Calculations on ScAlSi (Cmcm) with linear response in PBEsol yield an electron-phonon coupling λ of 0.27.

With DFT (PBE), we obtain for Zn₆S₅Se (P3m1) (under biaxial strain of +1.5% in the (0001) plane) a hole mass (harmonic mean over directions) of 0.425 m_e.

Calculations on NaBe₄As₃ (R-3m) with DFT (PBE) yield a density of 3.64 g/cm³, an energy above competing phases of 14 meV/atom and a cohesive energy of 3.31 eV/atom.

Calculations on Sc₂GaSe₂F₅ (I-4m2) with DFT (r2SCAN) yield a volume of 19.5 Å³ per atom.

With DFT (PBE), we obtain for a neutral N vacancy (site 3 of 4) in α-silicon nitride (P31c) (28-atom supercell) (remark: doubtful) a net spin moment of the cell of 0.499 μB and a largest spin moment on one atom of 0.091 μB.

Calculations on HoScO₂Cl₂ (Pmmn) with r2SCAN+rVV10 yield a density of 4.81 g/cm³ and an energy above competing phases of 39 meV/atom.

Calculations on Li₃MgTaO₅ (P-1) with hybrid DFT (HSE06) yield a calculated least direct gap of 6.38 eV.

Calculations on CsRbSr2Br6 (R32) with DFT (r2SCAN) yield a calculated band gap of 5.04 eV.

With r2SCAN+rVV10, we obtain for Mg₂Os(CN)₆ (P-31m) a calculated band gap of 4.10 eV.

With DFT (PBE), we obtain for rock-salt CsF (Fm-3m) a hole mass (harmonic mean over directions) of 2.179 m_e, a shear modulus (Hill average) of 9.54 GPa, a Young's modulus (Hill average) of 24.83 GPa, an elastic constant C11 of 37.52 GPa and an elastic constant C12 of 12.58 GPa. Measurements on CsF (Fm-3m) find a shear modulus of 9.61 GPa (NaCl structure, polycrystal, 298 K, Voigt-Reuss-Hill average of single-crystal constants, from single-crystal elastic constants), a Young's modulus of 25.41 GPa (NaCl structure, polycrystal, 298 K, Voigt-Reuss-Hill average of single-crystal constants, from single-crystal elastic constants), a C11 of 44.06 GPa (NaCl structure, single crystal, 298 K, adiabatic, ultrasonic) and a C12 of 13.8 GPa (NaCl structure, single crystal, 298 K, adiabatic, ultrasonic).

With hybrid DFT (HSE06), we obtain for AgAlSnS₄ (I-4) a calculated least direct gap of 2.77 eV and a calculated band gap with spin-orbit coupling of 2.68 eV.

Calculations on zinc diarsenide (ZnAs₂) (I4₁22) with hybrid DFT (HSE06) yield a calculated band gap of 1.07 eV. Experiment gives ZnAs2 (P21/c) a band gap of 0.92 eV.